| crystal | space group | functional | S<sub>vib</sub> at 50 K [J/(mol K)] | S<sub>vib</sub> at 100 K [J/(mol K)] | S<sub>vib</sub> at 200 K [J/(mol K)] | S<sub>vib</sub> at 298 K [J/(mol K)] | S<sub>vib</sub> at 600 K [J/(mol K)] | S<sub>vib</sub> at 1000 K [J/(mol K)] | observed |
|---|---|---|---|---|---|---|---|---|---|
| monoclinic MgSeO<sub>3</sub>·2H<sub>2</sub>O | P2<sub>1</sub>/c | DFT-r2SCAN | 9 | 37 | 101 | 156 | 285 | 397 | - |
| monoclinic potassium trifluorochromate(II) (KCrF3) | C2/m | r2SCAN+U | 16.0 | 51.0 | 109.5 | 152.0 | 233.5 | 296.0 | - |
| orthorhombic RbGd<sub>2</sub>CuSe<sub>4</sub> | Cmcm | r2SCAN+rVV10 | 48.8 | 133.6 | 252.8 | 328.8 | 465.6 | 567.2 | - |
| BiB3O6 | Pca21 | DFT-r2SCAN | 9 | 29 | 73 | 118 | 238 | 349 | - |
| rhombohedral Ba<sub>2</sub>CuO<sub>2</sub>Br | R-3m | r2SCAN+rVV10 | 35.4 | 88.2 | 163.2 | 214.8 | 313.2 | 387.6 | - |
| tetragonal magnesium carbodiimide (MgCN2) | I-42d | DFT-r2SCAN | 4.8 | 17.2 | 43.6 | 66.0 | 117.2 | 161.6 | - |
| O3-NaCrO2 | R-3m | r2SCAN+U | 1.2 | 9.6 | 36.8 | 63.6 | 123.6 | 172.0 | standard entropy 81.2 J/(mol K) (hexagonal, 298 K) |
| Ag6CrSiO8 | I4_1/amd, no. 141 | DFT-r2SCAN | 69 | 173 | 334 | 453 | 694 | 890 | - |
| monoclinic Co(H<sub>2</sub>PO<sub>4</sub>)<sub>2</sub>·2H<sub>2</sub>O | P2<sub>1</sub>/c | r2SCAN+U+rVV10 | 21 | 69 | 170 | 258 | 479 | 685 | - |
| diaboleite (Pb2Cu(OH)4Cl2) | - | r2SCAN+rVV10 | 43 | 109 | 218 | 302 | 477 | 619 | - |
| trigonal ordered W<sub>0.5</sub>Mo<sub>0.5</sub>Se<sub>2</sub> | P-3m1 | r2SCAN+rVV10 | 7.2 | 25.8 | 62.4 | 88.8 | 138.6 | 176.4 | - |
| tetragonal Hf<sub>5</sub>BN<sub>4</sub> | I4/m | DFT-r2SCAN | 15 | 62 | 149 | 220 | 373 | 495 | - |